Calculated properties

revPBE run on trippkeite CuAs₂O₄ (remark: it relaxed far from the starting structure) finished: volume of the unit cell = 667.8 Å³, number of atoms in the cell = 28
r2SCAN meta-GGA run on CaCu5-type Fe₅Y finished: volume of the unit cell (6 atoms) = 89.64 Å³
GGA-PBEsol run on ordered Hf₀.₅Zr₀.₅C in R3̄m finished: volume of the unit cell (hexagonal axes) = 149.6 Å³, number of atoms in the cell = 12, volume per atom = 12.47 Å³
GGA-PBEsol run on molybdenum technetium carbide Mo₂Tc₂C₃ in P6₃/mmc finished: volume of the unit cell = 148.1 Å³, number of formula units Z = 2
GGA-PBE run on Lu in P63/mmc finished: volume of the unit cell = 58.29 Å³, number of atoms in the cell = 2
PET-OMat (a learned potential that was trained on PBE), at its own relaxed structure and not DFT's run on A15 GaCr₃ finished: volume of the unit cell = 96.72 Å³, number of formula units Z = 2
r2SCAN meta-GGA run on yttrium zinc platinum oxide Y₂ZnPtO₆ in C2/m finished: volume of the unit cell = 237.7 Å³, number of atoms in the cell = 20
r2SCAN meta-GGA run on Sr₅AuBi₃ intermetallic in P6₃/mcm finished: volume of the unit cell = 634.5 Å³, number of formula units Z = 2, volume per atom = 35.25 Å³
PET-MAD-S 1.6 (machine-learned potential) run on Ca₃MgAg₂ intermetallic in P4/mmm finished: volume of the unit cell (Z = 1) = 162.2 Å³
PET-OMAD-S+D3(BJ) (machine-learned potential) run on Ge₂PtS₂Te₂ in C2/m (remark: doubtful: it relaxed to a cell whose proportions differ from the given one's by over 8%) finished: volume of the unit cell = 300.2 Å³, number of atoms in the cell = 14
vdW-DF3-opt1 run on WCuRu₃ intermetallic in Cm finished: volume of the unit cell (Z = 2) = 136.1 Å³
r2SCAN meta-GGA run on sodium palladium germanide Na₃Pd₄Ge₄ in I4̄3m finished: volume of the unit cell (Z = 2) = 445.5 Å³
r2SCAN meta-GGA run on Mn3FeB4 in Pm finished: volume of the unit cell = 66.16 Å³, number of atoms in the cell = 8
PET-MAD-S 1.6 (machine-learned potential) run on Y₄As₂Te₃ in P4̄3m finished: volume of the unit cell = 338.2 Å³, number of atoms in the cell = 9
PET-MAD-S 1.6 (machine-learned potential) run on Ta₅Ag₃ intermetallic in Cmm2 finished: volume of the unit cell (16 atoms) = 283.4 Å³
GGA-PBEsol run on Ag₄AsF in R3̄m finished: volume of the unit cell (hexagonal axes) = 299.0 Å³, number of formula units Z = 3
SCAN run on B1 NaI finished: volume of the unit cell = 266.7 Å³, number of atoms in the cell = 8
r2SCAN meta-GGA run on potassium zirconium molybdenum nitride K₂ZrMoN₄ in I4̄ finished: volume of the unit cell = 296.2 Å³, number of formula units Z = 2
GGA-PBEsol run on AuGaBi₂ intermetallic in P4/mmm finished: volume of the unit cell = 94.78 Å³, number of atoms in the cell = 4
PET-MAD-S 1.6 (machine-learned potential) run on ordered In₀.₂Ga₀.₄Al₀.₄As in Imm2 finished: volume of the unit cell = 478.5 Å³, number of atoms in the cell = 20
PET-OMat-S+D3(BJ) (machine-learned potential) run on Y2O2Se in P-3m1 finished: volume of the unit cell = 85.32 Å³, number of atoms in the cell = 5
r²SCAN+D3(BJ)+SOC run on Bi2OS2 in P4/nmm finished: volume of the unit cell = 216.8 Å³, number of atoms in the cell = 10
B3LYP run on sulvanite VCu₃S₄ finished: volume of the unit cell (Z = 1) = 172.6 Å³
HSE03 run on K6Cd3O in C2/m finished: volume of the unit cell (Z = 2) = 811.5 Å³